Simulation summary

Crystal & Space group & Functional & Result \\
\hline
MnAlSi2 & P21/m & r²SCAN & cell volume V 1237 Å³; number of formula units Z 20 \\
beta-Mn-type Al$_{2}$Mo$_{3}$C & - & PET-OMAD-S (machine-learned potential) & unit cell volume (Z = 4) 317.4 Å³ \\
TiCuAl2 & R3m & GGA-PBE & volume of the unit cell (hexagonal axes, Z = 3) 184.3 Å³ \\
AgAuGa2Se4 & P2/m & WC & volume of the unit cell 235.4 Å³; number of formula units Z 1; volume per atom 29.42 Å³ \\